DFT results

Task: estimate the r²SCAN result for La3MnNi8 (R3m).
Answer: magnetisation 0.33 T and spin polarisation at Fermi level -17 %

Q: What does r2SCAN+U give for the potassium magnesium neptunium oxide K2MgNp3O12 (P-1)?
A: The magnetisation is 0.037 T.

Task: estimate the r2SCAN+rVV10 result for C16H20CuMo6N6O22 (P-1).
Answer: magnetisation 0.016 T

Task: estimate the r²SCAN result for Y7Ru2Se2 (Imm2).
Answer: magnetisation 0.045 T and spin polarisation at Fermi level -35 %